* hexagonal Ti$_{3}$FePd$_{12}$ in P-6m2: DFT (r2SCAN) energy above the convex hull 2 meV atom⁻¹, energy of cohesion 4.78 eV/atom, DOS(E$_{F}$) 0.15 per eV per atom, bare Sommerfeld coefficient 5.8 mJ/(mol K²), density ρ 10.44 g/cm^3
* cubic ScMgPdPt in F-43m: DFT (r2SCAN) energy above the convex hull 8 meV atom⁻¹, energy of cohesion 4.89 eV/atom, DOS(E$_{F}$) 0.56 per eV per atom, bare Sommerfeld coefficient 5.24 mJ/(mol K²), density ρ 9.22 g/cm^3, heat of formation with spin-orbit effects included -0.996 eV/atom
* MgPt3Ga2 in P6/mmm: DFT (r2SCAN) energy above the convex hull 42 meV atom⁻¹, energy of cohesion 4.81 eV/atom, DOS(E$_{F}$) 0.23 per eV per atom, bare Sommerfeld coefficient 3.24 mJ/(mol K²), density ρ 11.65 g/cm^3, heat of formation with spin-orbit effects included -0.714 eV/atom
* tetragonal ordered LaNi$_{2}$In$_{0.5}$Ga$_{1.5}$ in P-4m2: DFT (r2SCAN) energy above the convex hull 34 meV atom⁻¹, energy of cohesion 4.26 eV/atom, DOS(E$_{F}$) 0.69 per eV per atom, bare Sommerfeld coefficient 8.15 mJ/(mol K²), density ρ 7.68 g/cm^3
* trigonal Zr$_{2}$Te$_{2}$Se in P-3m1: r2SCAN+rVV10 energy above the convex hull 77 meV atom⁻¹, energy of cohesion 5.13 eV/atom, DOS(E$_{F}$) 0.33 per eV per atom, bare Sommerfeld coefficient 3.95 mJ/(mol K²), density ρ 6.43 g/cm^3, heat of formation with spin-orbit effects included -1.190 eV/atom
* MnNi6In in P4/mmm: DFT (r2SCAN) energy above the convex hull 45 meV atom⁻¹, energy of cohesion 4.31 eV/atom, DOS(E$_{F}$) 0.55 per eV per atom, bare Sommerfeld coefficient 10.32 mJ/(mol K²), density ρ 9.09 g/cm^3
* monoclinic Co$_{4}$Rh$_{3}$Ir$_{2}$ in C2/m: DFT (r2SCAN) energy above the convex hull 43 meV atom⁻¹, energy of cohesion 5.48 eV/atom, DOS(E$_{F}$) 0.78 per eV per atom, bare Sommerfeld coefficient 16.56 mJ/(mol K²), density ρ 13.38 g/cm^3, heat of formation with spin-orbit effects included 0.016 eV/atom
* hexagonal Hf$_{6}$NiSi$_{2}$ in P-62m: DFT (r2SCAN) energy above the convex hull 68 meV atom⁻¹, energy of cohesion 6.37 eV/atom, DOS(E$_{F}$) 0.70 per eV per atom, bare Sommerfeld coefficient 14.76 mJ/(mol K²), density ρ 11.81 g/cm^3, heat of formation with spin-orbit effects included -0.575 eV/atom
* Gd3CoAl3Si2 in P-62m: DFT (r2SCAN) energy above the convex hull 16 meV atom⁻¹, energy of cohesion 4.77 eV/atom, DOS(E$_{F}$) 0.29 per eV per atom, bare Sommerfeld coefficient 6.12 mJ/(mol K²), density ρ 6.42 g/cm^3
* hexagonal Hf$_{6}$FeP$_{2}$ in P-62m: DFT (r2SCAN) energy above the convex hull 85 meV atom⁻¹, energy of cohesion 6.23 eV/atom, DOS(E$_{F}$) 0.63 per eV per atom, bare Sommerfeld coefficient 13.41 mJ/(mol K²), density ρ 12.23 g/cm^3, heat of formation with spin-orbit effects included -0.718 eV/atom
* cubic Sc$_{2}$RhPd in Fm-3m: DFT (r2SCAN) energy above the convex hull 16 meV atom⁻¹, energy of cohesion 5.37 eV/atom, DOS(E$_{F}$) 0.53 per eV per atom, bare Sommerfeld coefficient 5.00 mJ/(mol K²), density ρ 7.22 g/cm^3
* monoclinic Ba$_{4}$PdTeI$_{2}$ in P2/m: r2SCAN+rVV10 energy above the convex hull 38 meV atom⁻¹, energy of cohesion 3.80 eV/atom, DOS(E$_{F}$) 0.51 per eV per atom, bare Sommerfeld coefficient 9.68 mJ/(mol K²), density ρ 5.15 g/cm^3, heat of formation with spin-orbit effects included -1.450 eV/atom
* ErRh₃Si₂ in Imma: DFT (r2SCAN) energy above the convex hull 0.0 meV atom⁻¹, DOS(E$_{F}$) 0.15 per eV per atom, bare Sommerfeld coefficient 2.16 mJ/(mol K²), density ρ 9.47 g/cm^3
* hexagonal Os$_{2}$B$_{3}$ in P6$_{3}$/mmc: DFT (r2SCAN) energy above the convex hull 0.0 meV atom⁻¹, energy of cohesion 7.24 eV/atom, DOS(E$_{F}$) 0.16 per eV per atom, bare Sommerfeld coefficient 1.90 mJ/(mol K²), density ρ 14.35 g/cm^3, heat of formation with spin-orbit effects included -0.252 eV/atom [measured: density 14.48 g/cm³ (hexagonal, theoretical density from lattice)]
* Nb3W2Mo4 in P-3m1: DFT (r2SCAN) energy above the convex hull 9 meV atom⁻¹, energy of cohesion 6.52 eV/atom, DOS(E$_{F}$) 0.45 per eV per atom, bare Sommerfeld coefficient 9.54 mJ/(mol K²), density ρ 11.63 g/cm^3, heat of formation with spin-orbit effects included -0.100 eV/atom
* cubic Y$_{12}$Ni$_{6}$Ge in Im-3: DFT (r2SCAN) energy above the convex hull 25 meV atom⁻¹, energy of cohesion 4.63 eV/atom, DOS(E$_{F}$) 0.89 per eV per atom, bare Sommerfeld coefficient 39.9 mJ/(mol K²), density ρ 5.48 g/cm^3
* rhombohedral Ta$_{2}$V$_{3}$Ru in R-3m: DFT (r2SCAN) energy above the convex hull 0.0 meV atom⁻¹, energy of cohesion 6.35 eV/atom, DOS(E$_{F}$) 0.69 per eV per atom, bare Sommerfeld coefficient 9.72 mJ/(mol K²), density ρ 11.36 g/cm^3, heat of formation with spin-orbit effects included -0.320 eV/atom
* tetragonal Au$_{3}$InSb$_{2}$ in I4/mmm: DFT (r2SCAN) energy above the convex hull 30 meV atom⁻¹, energy of cohesion 3.06 eV/atom, DOS(E$_{F}$) 0.38 per eV per atom, bare Sommerfeld coefficient 5.40 mJ/(mol K²), density ρ 11.32 g/cm^3, heat of formation with spin-orbit effects included -0.095 eV/atom
* tetragonal La$_{2}$Ni$_{2}$Sn in P4/mbm: DFT (r2SCAN) energy above the convex hull 68 meV atom⁻¹, energy of cohesion 4.59 eV/atom, DOS(E$_{F}$) 0.61 per eV per atom, bare Sommerfeld coefficient 7.20 mJ/(mol K²), density ρ 7.60 g/cm^3, heat of formation with spin-orbit effects included -0.510 eV/atom
* monoclinic NiInS$_{2}$ in Cc: DFT (r2SCAN) energy above the convex hull 84 meV atom⁻¹, energy of cohesion 3.78 eV/atom, DOS(E$_{F}$) 0.20 per eV per atom, bare Sommerfeld coefficient 1.92 mJ/(mol K²), density ρ 4.79 g/cm^3
* Sr6AgAu2N in P21/c: DFT (r2SCAN) energy above the convex hull 69 meV atom⁻¹, energy of cohesion 3.07 eV/atom, DOS(E$_{F}$) 0.53 per eV per atom, bare Sommerfeld coefficient 12.5 mJ/(mol K²), density ρ 5.45 g/cm^3, heat of formation with spin-orbit effects included -0.541 eV/atom
* orthorhombic La$_{4}$Rh$_{3}$Si in Pmm2: DFT (r2SCAN) energy above the convex hull 58 meV atom⁻¹, energy of cohesion 5.37 eV/atom, DOS(E$_{F}$) 0.56 per eV per atom, bare Sommerfeld coefficient 10.56 mJ/(mol K²), density ρ 7.59 g/cm^3
* monoclinic CsCeBeSe$_{4}$ in P2$_{1}$/m: r2SCAN+rVV10 energy above the convex hull 57 meV atom⁻¹, energy of cohesion 4.23 eV/atom, DOS(E$_{F}$) 0.29 per eV per atom, bare Sommerfeld coefficient 4.83 mJ/(mol K²), density ρ 5.08 g/cm^3
* orthorhombic Y$_{3}$Ni$_{2}$Ga$_{9}$ in Immm: DFT (r2SCAN) energy above the convex hull 30 meV atom⁻¹, energy of cohesion 3.99 eV/atom, DOS(E$_{F}$) 0.30 per eV per atom, bare Sommerfeld coefficient 10.1 mJ/(mol K²), density ρ 6.91 g/cm^3
* Ba6AgZn5 in Cmmm: DFT (r2SCAN) energy above the convex hull 37 meV atom⁻¹, energy of cohesion 2.04 eV/atom, DOS(E$_{F}$) 0.80 per eV per atom, bare Sommerfeld coefficient 22.7 mJ/(mol K²), density ρ 5.13 g/cm^3
* rhombohedral Sr$_{2}$LaPt$_{9}$ in R-3m: DFT (r2SCAN) energy above the convex hull 12 meV atom⁻¹, energy of cohesion 5.76 eV/atom, DOS(E$_{F}$) 0.61 per eV per atom, bare Sommerfeld coefficient 17.2 mJ/(mol K²), density ρ 14.88 g/cm^3, heat of formation with spin-orbit effects included -0.844 eV/atom
* Ti3MnIr2 in P4/mmm: DFT (r2SCAN) energy above the convex hull 48 meV atom⁻¹, energy of cohesion 5.98 eV/atom, DOS(E$_{F}$) 0.75 per eV per atom, bare Sommerfeld coefficient 10.62 mJ/(mol K²), density ρ 11.37 g/cm^3, heat of formation with spin-orbit effects included -0.723 eV/atom
* hexagonal Er$_{8}$CoGa$_{3}$ in P6$_{3}$mc: DFT (r2SCAN) energy above the convex hull 0.0 meV atom⁻¹, DOS(E$_{F}$) 0.05 per eV per atom, bare Sommerfeld coefficient 1.3 mJ/(mol K²), density ρ 9.30 g/cm^3
* trigonal ordered ZrNi$_{2}$In$_{0.5}$Al$_{0.5}$ in P-3m1: DFT (r2SCAN) energy above the convex hull 30 meV atom⁻¹, energy of cohesion 5.01 eV/atom, DOS(E$_{F}$) 0.64 per eV per atom, bare Sommerfeld coefficient 6.00 mJ/(mol K²), density ρ 7.63 g/cm^3
* orthorhombic MgAg$_{2}$Zn$_{6}$ in Immm: DFT (r2SCAN) energy above the convex hull 64 meV atom⁻¹, energy of cohesion 1.83 eV/atom, DOS(E$_{F}$) 0.27 per eV per atom, bare Sommerfeld coefficient 5.76 mJ/(mol K²), density ρ 7.33 g/cm^3
* cubic GdMg$_{2}$Ag in Fm-3m: DFT (r2SCAN) energy above the convex hull 134 meV atom⁻¹, energy of cohesion 2.64 eV/atom, DOS(E$_{F}$) 0.39 per eV per atom, bare Sommerfeld coefficient 3.68 mJ/(mol K²), density ρ 5.92 g/cm^3
* cubic Sc$_{2}$RhAg in Fm-3m: DFT (r2SCAN) energy above the convex hull 47 meV atom⁻¹, energy of cohesion 4.71 eV/atom, DOS(E$_{F}$) 0.62 per eV per atom, bare Sommerfeld coefficient 5.88 mJ/(mol K²), density ρ 6.89 g/cm^3